First-principles data

- lithium lead germanide (LiPbGe) [P6$_3$/mmc]: AM05 cell volume (6 atoms) 132.5 Å³, volume per atom 22.09 Å³